formula	space group	system	theory	remark	result	experimental value
Ir3PdGa4	P4/mmm	-	r2SCAN	-	volume per atom 14.0 Å³/atom	-
Sr3B2S6	C2/c, No. 15	hydrogen interstitial (H(i))	r2SCAN with HSE06 band edges	-	charge-state transition level (+1/-1) referenced to the VBM 1.43 eV; charge-state transition level (+1/-1) under the CBM 1.87 eV	-
TlNbO(P2O7)	P21/c, No. 14	-	r2SCAN	-	volume per atom 15.3 Å³/atom	-
monoclinic Bi4Ti3O12	-	-	r2SCAN	-	ρ 7.94 g cm⁻³; formation energy with respect to competing phases -17 meV per atom; E_coh 5.30 eV/atom	Bi4Ti3O12 (phase not stated): density 7.85 g/cm³ (298 K, orthorhombic crystals)
C4H8N2O4	C2/m, No. 12	at 8 GPa	HSE06+BSE	-	binding energy of the lowest zero-momentum exciton 2.282 eV; lowest dipole-allowed exciton energy 3.994 eV	-
NiSnF6(01-12)	R-3, No. 148	top layer a half-occupied layer of F, then 2 F and NiSn	r2SCAN+U	-	directionally averaged tensile surface stress 0.2 N/m	-
BaAcF5	C2/c, No. 15	-	r2SCAN	-	Ac–F nearest-neighbor distance 2.48 angstrom; Ba–F nearest-neighbor distance 2.70 angstrom	-
Mg3ScN3	P63/mmc	-	r2SCAN	-	ρ 3.14 g cm⁻³; formation energy with respect to competing phases 94 meV per atom; E_coh 4.55 eV/atom	-
Pd4AgSn	-	(100) film, about 8 Å thick (on the ordered crystal's own axes), with Au for the outermost Pd	r2SCAN	doubtful	density of states within about 0.2 eV of the Fermi energy 0.326 states/eV per atom	-
Y6PtCu2	Immm, No. 71	-	r2SCAN	-	hyperbolic bandwidth 0.00 eV; average interband ε₂ between 800 and 2500 nm 35	-
ZrPd6Bi	P4/mmm, No. 123	antimony dopant on a bismuth site (SbBi), 1 in 4	PET-OMat-S (machine-learned potential)	-	substitution energy -0.55 eV	-
K2PaNpN4	P2/m, No. 10	-	HSE06	-	calculated E_g 2.07 eV	-
HgZnSe2	R3m	-	r2SCAN+rVV10	-	rate of change of the band gap with pressure 33.7 meV/GPa; calculated band gap volume deformation potential -1.97 eV; calculated V(∂E_g^dir/∂V) -1.97 eV; modulus of hydrostatic compression 58.5 GPa	-
Hf(SO4)2	Pnma, No. 62	at 300 K	r2SCAN	-	cubic force at classical thermal amplitudes (% of harmonic) 12	-
Ba3PaRu2O9	P-3m1, No. 164	-	r2SCAN	-	electronic density of states N(E_F) with SO coupling 0.13 per eV per atom	-
CaAu5Al	I-4m2	-	r2SCAN	-	average interband ε₂ between 800 and 2500 nm 39	-
Sc2CoGaGe	C2/m, No. 12	-	r2SCAN	-	density of states within about 0.2 eV of the Fermi energy 0.591 states/eV per atom	-
Ni2S2ClI	Pmm2, No. 25	-	rev-vdW-DF2	-	ΔH_f -0.50 eV/atom	-
VPd3–ZnO(000-1) interface	-	-	r2SCAN	-	interfacial energy σ 0.84 J m-2	-
Hf2Co3Al	P63/mmc	-	r2SCAN	-	net spin moment 0.00 μB/atom	-
VWCr14	Cmmm, No. 65	-	r2SCAN	-	ΔH_f 0.03 eV/atom	-
V5Ru	Cmmm, No. 65	-	r2SCAN	-	density of states within about 0.4 eV of the Fermi energy 1.012 states/eV per atom	-
Ca2Rh2As	Fdd2, No. 43	-	r2SCAN	-	average interband ε₂ between 800 and 2500 nm 29	-
Hf2Al3Si2	C2/m, No. 12	-	r2SCAN	-	λ_dip (reflectance) 550 nm; dip reflectance 52 %	-